First-principles data

Q: What does DFT (PBEsol) give for GaAl3O6 (space group #148)?
A: The unit cell volume (hexagonal axes) is 281.7 Å³ and the number of atoms in the cell is 30.

Q: What does r2SCAN+rVV10 give for C15H10BF2NO (space group #2)?
A: The unit cell volume is 545.4 Å³, the number of formula units Z is 2 and the volume per atom is 9.090 Å³.

Q: What does DFT-LDA give for Bi2Te3 (space group #109)?
A: The volume of the unit cell is 701.5 Å³ and the number of formula units Z is 4.

Q: What does DFT (PBE) give for InB3N4 (space group #215)?
A: The cell volume (8 atoms) is 65.14 Å³ and the volume per atom is 8.143 Å³.

Q: What does r2SCAN meta-GGA give for FePd7 (space group P63/mmc)?
A: The volume of the conventional unit cell is 235.2 Å³, the number of formula units Z is 2 and the volume per atom is 14.70 Å³.

Task: estimate the r2SCAN meta-GGA result for AlGa3P3N (space group #160).
Answer: unit cell volume (hexagonal axes, Z = 3) 428.8 Å³ and volume per atom 17.87 Å³

Task: estimate the rev-vdW-DF2 result for WMoS3Se (space group P3m1).
Answer: unit-cell volume 112.7 Å³ and number of atoms in the cell 6

Task: estimate the PET-MAD-S 1.6 (machine-learned potential) result for InGaAl3P5 (space group #160).
Answer: volume of the unit cell (hexagonal axes) 643.8 Å³ and number of formula units Z 3

Q: What does r2SCAN meta-GGA give for NaTl3Cr2O8 (space group #164)?
A: The unit-cell volume (14 atoms) is 228.9 Å³ and the volume per atom is 16.35 Å³.

Q: What does PET-OMAD-S (machine-learned potential) give for YTeF (space group #166)?
A: The unit-cell volume (hexagonal axes) is 423.9 Å³ and the number of atoms in the cell is 18.

Q: What does r2SCAN meta-GGA give for Ba3In3Sn8 (space group #71)?
A: The volume of the conventional unit cell is 890.4 Å³ and the number of formula units Z is 2.

Task: estimate the DFT (PBE) result for Cr4Hf2Si5 (space group #72).
Answer: conventional cell volume (Z = 4) 597.1 Å³ and volume per atom 13.57 Å³

Q: What does r2SCAN+rVV10 give for TlCu2RuCl8 (space group #2)?
A: The cell volume V is 286.9 Å³, the number of atoms in the cell is 12 and the volume per atom is 23.91 Å³.

Q: What does r2SCAN+rVV10 give for CaSn3 (space group #221)?
A: The conventional cell volume (4 atoms) is 104.6 Å³.

Task: estimate the DFT (PBEsol) result for Ti2V3Mn (space group #166).
Answer: conventional cell volume (hexagonal axes) 248.6 Å³ and number of formula units Z 3

Q: What does HISS give for Nb3W6TaMo2 (space group #71)?
A: The unit cell volume (24 atoms) is 389.3 Å³ and the volume per atom is 16.22 Å³.